Computed values

ZnHg2Te3 (I-4m2) / Stillinger-Weber (force field) / lowest optical phonon frequency at Γ (imaginary shown as negative): 44.27 cm^-1
tetragonal As4 Ga2 Si1 Zn1 (I4̄2m, no. 121), -2% equibiaxial strain in (100) / OFR2 / volume per atom: 21.3 Å³/atom
Cs2PaTeI5 (I4mm) / r2SCAN+rVV10 shifted to the HSE06 gap / ordinary index no at 589 nm (E ⊥ c): 2.28 / index of refraction for c-polarized light (589 nm): 2.51
rhombohedral Nb6 W1 (R3̄, no. 148) / r²SCAN (remark: metallic, and in good metals electrons carry most of the heat) / Pugh's ratio B/G: 6.67 / longitudinal acoustic velocity: 4.79 km s⁻¹ / shear wave velocity: 1.69 km s⁻¹ / mean sound velocity vm: 1.92 km s⁻¹ / θD: 220 K / minimum lattice thermal conductivity κ_min: 0.67 W/(m·K)
rhombohedral C2 Hf1 Ti2 (R3̄m, no. 166) / r²SCAN / mean Bader effective charge QB of Hf: 1.93 e / mean Bader effective charge QB of Ti: 1.13 e / mean Bader effective charge QB of C: -2.10 e
rhombohedral N8 Nb3 Sc3 Ti1 (R3̄m, no. 166) / r²SCAN (remark: metallic, and in good metals electrons carry most of the heat) / Pugh's ratio B/G: 1.41 / longitudinal acoustic velocity: 9.20 km s⁻¹ / shear wave velocity: 5.56 km s⁻¹ / mean sound velocity vm: 6.14 km s⁻¹ / θD: 816 K / minimum lattice thermal conductivity κ_min: 2.3 W/(m·K)
Ca2PaN3 (Cmcm) / r²SCAN / mass per unit volume: 5.80 g/cm³ / decomposition energy (negative if stable): 347 meV per atom / crystal binding energy relative to isolated atoms: 5.48 eV atom⁻¹
orthorhombic As1 In1 Se3 (Cmc2₁, no. 36), Sn-on-As substitution / r2SCAN+rVV10 with HSE06 band edges (remark: further charges may be stable) / ZPL position for hole capture by a center of charge -1: 0.64 eV / lattice relaxation energy for hole capture by the -1 charge state: 0.21 eV / ⟨ħω⟩ (h⁺ capture, initial q = -1): 17 meV / lower limit on the Huang–Rhys factor for hole capture by a center of charge -1: 12.0 / classical hole capture barrier (q = -1): 0.23 eV / peak photon energy emitted if hole capture by the -1 charge state is radiative: 0.43 eV
rhombohedral Dy1 K1 S2 (R3̄m, no. 166), P-on-S substitution / r2SCAN+rVV10 with HSE06 band edges / PL band width W(300 K) for electron capture by the 0 state: 0.40 eV
Pm-3m MgAg(100) on P21/c La2SiO5(100) / r2SCAN+rVV10 / shortest interatomic distance across the interface: 2.02 Å / interface dipole (ID): 2.26 eV
Na3RuH7 (P42/mnm) / r²SCAN / mean Bader effective charge QB of Na: 0.85 e / mean Bader effective charge QB of Ru: 0.33 e / mean Bader effective charge QB of H: -0.41 e
CaNi6As4 (P-6m2) / r²SCAN / plasma frequency: 3.52 eV / Fermi velocity vF (rms): 3.58 ×10⁵ m/s / ρλ: 14.8 ×10⁻¹⁶ Ω m² / lowest plasma frequency ωp: 3.26 eV / ħω_p (max): 3.98 eV / resistivity–mean free path product along the best axis: 11.7 ×10⁻¹⁶ Ω m²
NiAs-type NbS, -1.5% equibiaxial strain in (101̄0) / LDA (remark: without LO-TO splitting) / top zone-centre optical mode: 416 cm^-1
Zn2Mo3O8 (P63mc) / r2SCAN+U / average phonon frequency of the Zn atoms: 183 cm^-1 / average phonon frequency of the Mo atoms: 280 cm^-1 / average phonon frequency of the O atoms: 479 cm^-1
sillenite Bi₁₂GeO₂₀, Ge vacancy, under the most favorable growth conditions for the defect / r2SCAN with HSE06 band edges / charge-state +3 formation energy (EF at the VB maximum): -0.07 eV / charge-state +1 formation energy (EF at the VB maximum): 2.22 eV / charge-state 0 formation energy (EF at the VB maximum): 3.59 eV / charge-state -1 formation energy (EF at the VB maximum): 4.95 eV / charge-state -2 formation energy (EF at the VB maximum): 6.88 eV / charge-state -4 formation energy (EF at the VB maximum): 8.99 eV
tetragonal Cr4 Si7 Zr4 (I4/mmm, no. 139) / r²SCAN / net spin moment: 0.00 μ_B/atom